r2SCAN meta-GGA predicts that HfAgAuIn (F-43m) has an elastic modulus c11 of 142 GPa, an elastic modulus c12 of 129 GPa and an elastic modulus c44 of 64.4 GPa.

r²SCAN+rVV10 gives Cs3IrSn12 (Fm-3) a crystal density of 5.34 g/cc, an energy above the lowest-energy combination of other phases of 129 meV per atom and an E_coh of 3.36 eV atom⁻¹.

r2SCAN meta-GGA predicts that Sn18Ge5 (I-43m) has an E_f of 0.11 eV atom⁻¹.

HSE06 hybrid DFT gives C12H14N2O3S3 (P-1, no. 2) a calculated band gap of 3.40 eV.

r²SCAN+rVV10 with HSE06 band edges gives the ML SnS2/Fe(110) interface (remark: the sheet didn't stay whole; this method failed a lab check: a barrier's change between two contacts, against spectra) an n-type Schottky barrier of 0.450 eV and a p-type Schottky barrier of 2.01 eV.

r2SCAN meta-GGA gives NiCu4S4 (I-42m, no. 121) a largest sphere-integrated spin magnetisation of 0.83 μB.

r²SCAN+U predicts that a MoCoSr2O6(10-1) slab (P-1, no. 2) (terminated by half a layer of Co over SrO2) has an occupied surface-state level above the bulk VBM of 0.11 eV and a directionally averaged tensile surface stress of -1.1 N/m.

r²SCAN+rVV10 with HSE06 band edges predicts that P3221 SiO2(01-11) on an Ia-3 In2O3(100) substrate has a hole barrier from SiO2 into In2O3 of -2.44 eV and an electron barrier from In2O3 into SiO2 of 2.82 eV.

As measured, Ag (Fm-3m) has an electron–phonon coupling constant of 0.11 (tunnelling). GGA-PBEsol predicts that Ag (Fm-3m, no. 225) has an EPC constant λ of 0.123 and a mean free path of electrons at room temperature of 52.96 nm.

r2SCAN meta-GGA gives CaNiIrGe2 (I-4m2) a volume-normalised absorption cross-section of a small spherical particle in water over 400–700 nm of 19 μm²/μm³ and a volume-normalised absorption cross-section of a small spherical particle in water over 700–1350 nm of 6.9 μm²/μm³.

r²SCAN with HSE06 band edges predicts that a missing O atom (v_O) in SrSiO3 (Pm-3m, no. 221) (remark: further charges may be stable) has a zero-phonon line for hole capture in charge state +1 of 3.33 eV, a lattice reorganization energy λ (h⁺ capture, initial q = +1) of 1.45 eV, an average phonon energy for hole capture in charge state +1 of 75 meV, a lower limit of the Huang-Rhys parameter for hole capture at q = +1 of 19.3, a classical barrier height Eb for nonradiative h⁺ capture at q = +1 of 0.61 eV and an emission peak energy for radiative hole capture in charge state +1 of 1.88 eV.

r2SCAN meta-GGA gives Al2Ca5P6 (Pbam, no. 55) an elastic modulus c44 of 40.7 GPa, an elastic modulus c55 of 39.1 GPa and an elastic modulus c66 of 42.8 GPa.

r²SCAN, with independent particles predicts that Ir2CrTiB2 (P-62m, no. 189) has an Im(ñ) of the film at 365 nm of 3.25 and a refractive index n of the film at 365 nm of 3.21.

HSE06 hybrid DFT predicts that TiAuF6 (P-1, no. 2) has a high-frequency relative permittivity of 2.86, a refraction index of 1.69, a n_max − n_min of 0.162, an electronic zero-frequency reflectivity R(0) of 0.066 and an electronic polarisability of 9.90 Å³ per formula unit.

r²SCAN+rVV10 predicts that Rh2Te2BrCl (Cm, no. 8) has a hole band mass in a direction inclined at 3° to [100] of 0.64 mₑ, a b-axis hole mass mh,b of 2.2 mₑ and a m* of holes at 3° from the normal to (001) of 3.2 mₑ.

r2SCAN meta-GGA gives Sc2FeSi2 (C2/m) a maximum local magnetic moment of 1.90 μB, a spontaneous magnetization of 0.00 T, an unsigned degree of spin polarisation at EF of 0.00 % and a min(E_non-FM) − EFM of -69 meV per magnetic atom.